Computed values

formula  space group  functional  remark  result
B19 VPt  Pmma  mBEEF  -  unit cell volume 54.67 Å³; number of atoms in the cell 4; volume per atom 13.67 Å³
BaNiCl$_{6}$  #166  DFT-PBEsol  -  unit cell volume (hexagonal axes) 559.6 Å³; number of atoms in the cell 24
CdLaYAl  #216  MACE-MPA-0 (machine-learned potential)  -  unit cell volume 433.0 Å³; number of atoms in the cell 16; volume per atom 27.07 Å³
Co$_{3}$Sn$_{2}$Ge$_{2}$  #71  DFT-r2SCAN  -  unit cell volume 215.0 Å³; number of formula units Z 2
Be4SiGe  R-3m  DFT (LDA)  -  unit cell volume (hexagonal axes) 216.3 Å³; number of formula units Z 3
K$_{2}$AgFeF$_{6}$  #148  r²SCAN+U  -  unit cell volume (hexagonal axes, Z = 3) 463.2 Å³; volume per atom 15.44 Å³
BaAu$_{2}$ZnGa  #119  TM  -  unit cell volume 222.6 Å³; number of atoms in the cell 10
Ca$_{2}$AgSn  #225  DFT-PBEsol  -  unit cell volume (Z = 4) 409.2 Å³
Ti2Ta2Ir5Ni  P4mm  PET-OMat-S (machine-learned potential)  -  unit cell volume (Z = 1) 153.2 Å³; volume per atom 15.32 Å³
TlCdCrI$_{6}$  #149  DFT-PBEsol  -  unit cell volume 342.1 Å³; number of atoms in the cell 9
Zr$_{2}$TiO$_{6}$  #71  rigid-ion Morse (force field)  -  unit cell volume (18 atoms) 192.6 Å³; volume per atom 10.70 Å³
YCoC$_{2}$  #38  DFT-PBE  -  unit cell volume (8 atoms) 96.35 Å³; volume per atom 12.04 Å³
PdS$_{2}$  #61  PBE+D3(BJ)  -  unit cell volume (12 atoms) 218.4 Å³
InAl5As3Bi3  P3m1  DFT-PBEsol  -  unit cell volume (12 atoms) 337.4 Å³; volume per atom 28.12 Å³
CoAu$_{3}$  #187  DFT-r2SCAN  -  unit cell volume (4 atoms) 65.12 Å³
D03 LaMg$_{3}$  -  DFT-r2SCAN  -  unit cell volume 421.9 Å³; number of formula units Z 4; volume per atom 26.37 Å³
In$_{2}$AlPAs$_{2}$  #44  DFT-r2SCAN  -  unit cell volume 305.8 Å³; number of atoms in the cell 12; volume per atom 25.48 Å³
BaAu$_{2}$TiS$_{4}$  #23  DFT-r2SCAN  -  unit cell volume (Z = 2) 403.5 Å³
Li2GeSe2S  Cmc21  r²SCAN+rVV10  -  unit cell volume 535.2 Å³; number of formula units Z 4
HfTi$_{2}$Ir$_{2}$B$_{2}$  #65  DFT-r2SCAN  -  unit cell volume 180.0 Å³; number of atoms in the cell 14; volume per atom 12.86 Å³
GaScInN$_{3}$  #9  DFT-HSE06  -  unit cell volume (24 atoms) 328.6 Å³
PbSbO$_{2}$I  #11  SevenNet-0+D3(BJ) (machine-learned potential)  doubtful: it relaxed to a cell whose proportions differ from the given one's by over 8%  unit cell volume 233.6 Å³; number of atoms in the cell 10
ThFe$_{4}$Co  #187  DFT-r2SCAN  -  unit cell volume (6 atoms) 90.96 Å³
InAlSb$_{2}$  #8  DFT-PBEsol  -  unit cell volume (24 atoms) 763.5 Å³